| compound | space group | functional | result |
|---|---|---|---|
| AuSn3As2 | Immm | r²SCAN | (ρλ)_max (worst transport axis) 13.9 ×10⁻¹⁶ Ω m² |
| orthorhombic cobalt monophosphide | - | HSEsol | bulk modulus K 225 GPa |